crystal, space group, functional, result
In4AtBr3, "Cmmm, #65", r²SCAN+rVV10, In 5s electron count per atom (filled states) 1.9; occupied In 5s band center relative to the valence band maximum -3.50 eV; In 5p electron count per atom (filled states) 0.9; At 6p electron count per atom (filled states) 5.1; occupied At 6p band center relative to the valence band maximum -2.87 eV; Br 4p electron count per atom (filled states) 5.3
Nb3Be3Ga2, "Cmcm, #63", DFT (r2SCAN), Nb 4d electron count per atom (filled states) 4.2; mean energy of the filled niobium 4d states measured from the Fermi level -1.93 eV; Ga 4s electron count per atom (filled states) 0.8; mean energy of the filled gallium 4s states measured from the Fermi level -7.41 eV; Ga 4p electron count per atom (filled states) 2.1; mean energy of the filled gallium 4p states measured from the Fermi level -3.28 eV
ReTeSeCl4, "I-4, #82", r²SCAN+rVV10, Re 5d electron count per atom (filled states) 5.6; occupied Re 5d band center relative to the valence band maximum -2.67 eV; Te 5s electron count per atom (filled states) 1.9; occupied Te 5s band center relative to the valence band maximum -10.71 eV; Te 5p electron count per atom (filled states) 3.1; Se 4p electron count per atom (filled states) 4.0
MnCoRh6, "P4/mmm, #123", DFT (r2SCAN), Mn 3d electron count per atom (filled states) 5.5; mean energy of the filled manganese 3d states measured from the Fermi level -2.95 eV; Co 3d electron count per atom (filled states) 7.5; mean energy of the filled cobalt 3d states measured from the Fermi level -2.90 eV; Rh 4d electron count per atom (filled states) 8.2; mean energy of the filled rhodium 4d states measured from the Fermi level -2.94 eV